First-principles data

gasparite-(La) (lanthanum arsenate), at a temperature of 300 K
functional: DFT-r2SCAN
lattice thermal conductivity (kL): 2.7 W m⁻¹ K⁻¹
lattice contribution to thermal conductivity in the isotopically pure limit: 2.7 W m⁻¹ K⁻¹
polycrystalline lattice thermal conductivity (100 nm grain size): 2.2 W m⁻¹ K⁻¹
thermal diffusivity α (lattice only): 1.2 mm²/s
volumetric specific heat at constant volume: 2.24 MJ/(m³ K)
heat-capacity-weighted anharmonic linewidth (% of frequency): 2.3

monoclinic Gd3BiO3(20-1)/rhombohedral KSmS2(0001) junction
functional: r2SCAN+rVV10 with HSE06 band edges
remark: 4f levels left out
VBO (Gd3BiO3 − KSmS2): 0.56 eV
CBO (Gd3BiO3 − KSmS2): -1.91 eV

TiTeSe [P21/m]
functional: r2SCAN+rVV10
position of the reflectivity dip: 530 nm
reflectance at the dip minimum: 30 %

GeMo5V6 [#71]
functional: DFT-r2SCAN
ε″ (interband, 3 eV): 25
ε″ (interband, 5 eV): 15

film of cubic RuAl(100) on orthorhombic Sc2Se3(111)
functional: r2SCAN+rVV10 with HSE06 band edges
remark: this method failed a lab check: a barrier's change between two metals on one substrate
Schottky barrier Φn: 0.26 eV
Schottky barrier Φp: 0.99 eV

Mo2PtRh [#25]
functional: DFT-r2SCAN
SC gap: 0.028 meV
λL: 39 nm
SC coherence length (ξ): 3400 nm
γ (with electron-phonon mass enhancement): 6.8 mJ/(K² mol of formula units)
Fermi-level density of states g(EF) summed over spin: 0.53 per eV per atom
Drude plasma energy: 6.0 eV

Rb3AgMg2Br9 [P-3m1]
functional: r2SCAN+rVV10
formation energy from the elements: -1.52 eV per atom

Sb2Sn3Te6 [#166]
functional: r2SCAN+rVV10
cell volume per atom: 32.2 Å³/atom